DFT results

Compound & Space group & Functional & Energy of formation [eV/atom] \\
\hline
tetragonal SrLa$_2$Al$_2$SiO$_9$ & I4/mmm, no. 139 & HSE06 hybrid DFT & -3.27 \\
monoclinic gallium molybdenum oxide (GaMoO$_2$) & P2/m, no. 10 & r2SCAN meta-GGA & -1.55 \\